Calculated properties

Within LDA, NbLaPb2O6 [No. 25] is found to have a cell volume of 164.5 Å³ and a number of formula units Z of 1.

Zn4SSe2Te [P-4m2] was studied in HSE06, where its cell volume equals 189.5 Å³ and its number of atoms in the cell equals 8.

CdMg2CaO4 [No. 65] was studied in PBEsol, where its conventional cell volume equals 186.3 Å³ and its number of atoms in the cell equals 16.

Within SevenNet-l3i5 (machine-learned potential), NbAlO4 [No. 115] is found to have a cell volume of 61.25 Å³ and a number of atoms in the cell of 6.

TiMnSr2O6 [No. 123] was studied in r2SCAN+U, where its unit-cell volume equals 114.4 Å³, its number of formula units Z equals 1 and its volume per atom equals 11.44 Å³.

SiH4 [No. 14] was studied in r2SCAN+rVV10, where its volume of the unit cell equals 245.0 Å³, its number of formula units Z equals 4 and its volume per atom equals 12.25 Å³.

Within r2SCAN, Pb2Hf7O16 [R-3] is found to have a volume of the unit cell (hexagonal axes) of 939.2 Å³, a number of formula units Z of 3 and a volume per atom of 12.52 Å³.

Within r2SCAN, RhEuGe3 [No. 107] is found to have a conventional cell volume of 195.3 Å³, a number of formula units Z of 2 and a volume per atom of 19.53 Å³.

AlLa [No. 221] was studied in LDA, where its cell volume V equals 51.52 Å³ and its number of formula units Z equals 1.

Ta2HfCAs [No. 63] was studied in r2SCAN, where its volume of the unit cell (20 atoms) equals 301.4 Å³ and its volume per atom equals 15.07 Å³.

Within PET-OMAD-S+D3(BJ) (machine-learned potential), CdI2-type HfS2 is found to have a unit-cell volume (3 atoms) of 60.76 Å³.

WMoYCsO8 [No. 156] was studied in CHGNet 0.3.0 (machine-learned potential), where its cell volume V (Z = 1) equals 274.2 Å³.